DFT results

BaCd [Pm-3m]
functional: PBEsol with the coupling to phonons
electronic heat capacity coefficient γel: 4.59 mJ/(mol K²)

SrIr2 [Fd-3m]
functional: DFT (PBEsol)
mean density of states in a window of roughly ±0.2 eV centred on EF: 1.018 states/eV per atom
free-carrier plasma energy averaged over all directions: 3.371 eV
bulk resistivity × MFP, directional mean: 13.30 10⁻¹⁶ Ω m²

PbS [P4_2/mmc]
functional: DFT (PBE)
calculated bandgap: 0.00 eV
experiment: PbS (Fm-3m): band gap 0.4 eV (298 K)

BaSrNH [R-3m]
functional: r²SCAN+rVV10
cell volume per atom: 20.9 Å³/atom